Calculated properties

crystal	space group	functional	result
Cr2F7	Imma	r2SCAN+U	elastic tensor component C11 140 GPa; elastic tensor component C12 46.0 GPa; elastic tensor component C13 15.1 GPa; elastic tensor component C22 132 GPa; elastic tensor component C23 28.9 GPa; elastic tensor component C33 18.9 GPa
YScCo2Ga	Imm2	r²SCAN	elastic tensor component C44 22.2 GPa; elastic tensor component C55 44.2 GPa; elastic tensor component C66 48.5 GPa
Zr2IrPd	P2_1/m	r²SCAN	elastic tensor component C44 75.5 GPa; elastic tensor component C55 27.6 GPa; elastic tensor component C66 58.6 GPa; elastic tensor component C15 24.7 GPa; elastic tensor component C25 5.9 GPa; elastic tensor component C35 -4.4 GPa
LiMg2RuH7	P6_3/mmc	r²SCAN	elastic tensor component C11 125 GPa; elastic tensor component C12 26.1 GPa; elastic tensor component C13 29.7 GPa; elastic tensor component C33 105 GPa; elastic tensor component C44 35.2 GPa
Ca3Te2S	P-3m1	r2SCAN+rVV10	elastic tensor component C11 85.4 GPa; elastic tensor component C12 25.2 GPa; elastic tensor component C13 31.1 GPa; elastic tensor component C33 80.0 GPa; elastic tensor component C44 39.0 GPa; elastic tensor component C14 8.4 GPa
Ba2MoF7	P1	r2SCAN+U	elastic tensor component C45 0.2 GPa; elastic tensor component C46 -0.2 GPa; elastic tensor component C56 -2.1 GPa
C16H32N2O9	C2	r2SCAN+rVV10	elastic tensor component C44 10.3 GPa; elastic tensor component C55 11.1 GPa; elastic tensor component C66 12.9 GPa; elastic tensor component C15 -6.8 GPa; elastic tensor component C25 1.8 GPa; elastic tensor component C35 2.8 GPa
Y3SbS	Cmcm	r2SCAN+rVV10	elastic tensor component C11 137 GPa; elastic tensor component C12 55.7 GPa; elastic tensor component C13 51.4 GPa; elastic tensor component C22 94.2 GPa; elastic tensor component C23 56.5 GPa; elastic tensor component C33 147 GPa
V12MoGe3	Pmmm	r²SCAN	elastic tensor component C11 316 GPa; elastic tensor component C12 131 GPa; elastic tensor component C13 143 GPa; elastic tensor component C22 329 GPa; elastic tensor component C23 140 GPa; elastic tensor component C33 320 GPa
Sr2ZrVO6	P21/c	r2SCAN+U	elastic tensor component C46 -6.7 GPa
Ca2CuO3	Immm	r²SCAN	elastic tensor component C11 192 GPa; elastic tensor component C12 38.9 GPa; elastic tensor component C13 49.7 GPa; elastic tensor component C22 282 GPa; elastic tensor component C23 123 GPa; elastic tensor component C33 275 GPa
C15H14O2	P-1	r2SCAN+rVV10	elastic tensor component C24 -1.1 GPa; elastic tensor component C25 0.1 GPa; elastic tensor component C26 -0.1 GPa; elastic tensor component C34 2.7 GPa; elastic tensor component C35 -3.1 GPa; elastic tensor component C36 0.2 GPa